Compound	Symmetry	Theory	Remark	HSE06 bulk modulus [GPa]	HSE06 shear modulus G [GPa]	E (HSE06) [GPa]
InGeTe3	P-31m	HSE06+D3	relaxed again to a c axis 8% shorter than its try's	34	20	50
pseudobrookite cobalt dititanate	-	HSE06	-	193	73	194